First-principles data

orthorhombic InGaPAs in Pmm2 / PET-OMAD-S (machine-learned potential) / volume of the unit cell 288.0 Å³ / number of formula units Z 3 / volume per atom 24.00 Å³
monoclinic PuNi₄ in C2/m / DFT (r2SCAN) / cell volume V 406.5 Å³ / number of atoms in the cell 30
triclinic Cu₁₆CdGa₁₅Se₁₆S₁₅At in P1 / DFT (PBEsol) / cell volume V 1299 Å³ / number of formula units Z 1
rock salt MgO / PW91 / volume of the unit cell (Z = 4) 76.54 Å³
orthorhombic Nb₃WPt₈ in Immm / DFT (PBEsol) / volume of the unit cell (Z = 2) 378.5 Å³
tetragonal ScIrCo₂ in P4/mmm / MACE-MPA-0 (machine-learned potential) / unit cell volume (4 atoms) 55.12 Å³
tetragonal MgSnO₂ in P4₂mc / DFT (PBE) / volume of the unit cell 303.4 Å³ / number of formula units Z 4
triclinic ReH₇C₂O₅ in P1̄ / r²SCAN+rVV10 / unit-cell volume 266.7 Å³ / number of formula units Z 2